Simulation summary

At the r²SCAN level, Zr9S2 [I4_1/amd] (at 300 K) (remark: metallic, and in good metals electrons carry most of the heat; the lattice part leaves out scattering by electrons, so may be too high) shows a lattice component of thermal conductivity (κl) of 4.4 W m⁻¹ K⁻¹, a phonon thermal conductivity of the isotopically pure crystal of 4.5 W m⁻¹ K⁻¹, a phonon thermal conductivity κph in grains of size 100 nm of 2.6 W m⁻¹ K⁻¹, a lattice thermal diffusivity of 2.4 mm²/s, a constant-volume heat capacity of 1.85 MJ/(m³ K) and a heat-capacity-weighted anharmonic linewidth (% of frequency) of 0.79.